Y2Mn2B2C in C2/m, monoclinic; r²SCAN; mean Y Bader volume 14.5 Å³; mean Mn Bader volume 11.5 Å³; mean B Bader volume 15.7 Å³; mean C Bader volume 13.5 Å³